First-principles data

Crystal, Symmetry, Case, Functional, Remark, Result
Nb on amorphous HfO2, -, -, r²SCAN with HSE06 band edges, a learned potential made the glass; doubtful, ΦBp 4.131 eV
C18H24FeN14O6, R-3, -, r²SCAN+rVV10 shifted to the HSE06 gap, -, refractive index for 589 nm light polarised normal to the c axis 1.75; refractive index for 589 nm light polarised parallel to the c-axis 1.72
rhombohedral Mn2AlCr3Se8, R-3m, (10-11)-oriented surface, DFT-r2SCAN, -, surface energy per unit area 0.75 J m⁻²
X2-Y2SiO5, C2/c, O_i center, DFT-HSE06, -, (2+/0) level relative to the valence band maximum 1.08 eV; (2+/0) level's depth below the conduction band minimum 5.42 eV; (0/2-) level relative to the valence band maximum 3.06 eV; (0/2-) level's depth below the conduction band minimum 3.44 eV
SrCaS2O8, R-3, -0.8% uniaxial strain along [0001], MVS, -, hole effective mass (harmonic mean over directions) 2.950 m_0
monoclinic Rb2SrMgBr6, P21/c, -, DFT-HSE06, -, computed band-gap energy 5.55 eV
Y2Ir2AlGa2, Cm, -, DFT-HSE06, -, computed band-gap energy 0.00 eV
wurtzite AlN, P63mc, B on Al's site next to Sc on Al's site, DFT-HSE06, -, binding energy for EF at the VBM (isolated defects minus complex) 0.42 eV; binding energy for EF at midgap (isolated defects minus complex) 0.13 eV; binding energy for EF at the CBM (isolated defects minus complex) 0.20 eV; binding energy for neutral pair from neutral constituents (isolated defects minus complex) 0.13 eV